[DFT-r2SCAN] RuV₂Ti₂ (space group No. 139): density of states at the Fermi level = 0.65 per eV per atom
[DFT-r2SCAN] CaRh4Ge2 (space group P42/mnm): density of states at the Fermi level = 0.62 per eV per atom
[DFT-r2SCAN] Pd₅RuSc₆ (space group No. 65): density of states at the Fermi level = 0.58 per eV per atom
[DFT-r2SCAN] Cu₁₀ScLa (space group No. 47): density of states at the Fermi level = 0.54 per eV per atom
[DFT-r2SCAN] PuPaCa₂N₄ (space group No. 10): density of states at the Fermi level = 0.091 per eV per atom
[DFT-r2SCAN] Ga₃Co₄Sc₂ (space group No. 64): density of states at the Fermi level = 0.48 per eV per atom
[DFT-r2SCAN] Cu₈Rh₃Sr₃ (space group No. 71): density of states at the Fermi level = 0.48 per eV per atom
[DFT-r2SCAN] Al₄ZnZr (space group No. 65): density of states at the Fermi level = 0.41 per eV per atom
[DFT-r2SCAN] SnAgSr (space group No. 44): density of states at the Fermi level = 0.33 per eV per atom
[DFT-r2SCAN] PdCa₄N (space group No. 15): density of states at the Fermi level = 0.40 per eV per atom
[DFT-r2SCAN] IrFe₈Nb₃ (space group No. 160): density of states at the Fermi level = 0.92 per eV per atom
[DFT-r2SCAN] Cd₂PtBa (space group No. 63): density of states at the Fermi level = 0.49 per eV per atom
[DFT-r2SCAN] Au₄PdLa (space group No. 187): density of states at the Fermi level = 0.44 per eV per atom
[DFT-r2SCAN] Ni₃Ge₂S₂ (space group No. 166): density of states at the Fermi level = 0.59 per eV per atom
[DFT-r2SCAN] NbTi₂N (space group No. 166): density of states at the Fermi level = 0.74 per eV per atom
[r²SCAN+rVV10] Y₃Se₄ (space group No. 139): density of states at the Fermi level = 0.25 per eV per atom